First-principles data

NO3I in P-1
functional: r²SCAN+D4
total spin moment per formula unit: 0.00 μB

Am2Pd2Zn in Immm, #71
functional: r²SCAN
total spin moment: 14.41 μB per formula unit

Rb2NaAmCl6 in C2/m, #12
functional: r²SCAN+rVV10
net magnetic moment: 0.00 μB/formula unit

LaFeS3 in R3m, #160
functional: PBE
magnetic moment: 0.00 μB/formula unit

Pb12Ti11TcO35F in Fmm2, #42
functional: HSEsol
remark: the magnetic order is undecided
total spin moment: 2.00 μB per formula unit

rhombohedral Cr2Se3
functional: r²SCAN
total spin moment: 6.0 μB per formula unit

hexagonal MnPtGa
functional: r²SCAN+D3
total moment μ_tot: 4.05 μB per formula unit

FeCo4NiPd2 in Cm
functional: BEEF-vdW
remark: another spin order may be lower
magnetic moment per formula unit: 11.04 μB

MnNi3Ga2 in P-3m1
functional: HSE06
remark: other calculations of this phase find no net moment
magnetic moment: 6.05 μB per formula unit

Sr8Fe3N8 in C2/m, #12
functional: r²SCAN
total spin moment: 0.00 μB per formula unit

FePt4Zn in P4/mmm, #123
functional: SCAN+rVV10
remark: another spin order may be lower
total moment μ_tot: 3.82 μB per formula unit

HfZr3O8 in P1, #1
functional: r²SCAN
net magnetic moment: 0.00 μB per formula unit

AlSi2S in P-3m1, #164
functional: r²SCAN+D4
total spin moment per formula unit: 0.00 μB

K3AsSe3 in P2_13, #198
functional: r²SCAN+rVV10
magnetic moment: 0.00 μB per formula unit

CsNd2CuSe4 in Cmcm, #63
functional: r²SCAN
remark: 4f moments left out
net magnetic moment: 0.00 μB/formula unit

CaLa2Mg5 in I4/mmm, #139
functional: r²SCAN
total magnetic moment: 0.37 μB per formula unit